| crystal | symmetry | theory | mean interband ε″ (800–2500 nm) |
|---|---|---|---|
| Hf3RhPd2Ga3 | P-6 | r2SCAN | 20 |
| Ti4MoGa3 | I4/mmm | r2SCAN | 29 |
| V2AuAl | P4/mmm | r2SCAN | 21 |
| Y2Pd6Sn | P-3m1 | r2SCAN | 31 |
| ScRhSn4 | I4/mcm | r2SCAN | 47 |
| Ag6InSb | P4/mmm | r2SCAN | 43 |
| MnSi2 | P4/mmm | r2SCAN | 12 |
| YPd4Au8 | I4/mmm | r2SCAN | 36 |
| Mg4PdPtSi2 | P-6m2 | r2SCAN | 9.1 |
| Zr2NiPdCu2Ga2 | P-4m2 | r2SCAN | 29 |
| WPd5Cu4 | P4/mmm | r2SCAN | 48 |
| Ru2AlSi | P4/mmm | r2SCAN | 3.3 |
| Ce2PS | I41/amd | r2SCAN | 11 |
| CsAmS2 | R-3m | r²SCAN+rVV10 | 1.6 |
| Ag5Au6Al | Cmmm | r2SCAN | 24 |
| Pd4AuBi | C2/m | r2SCAN | 42 |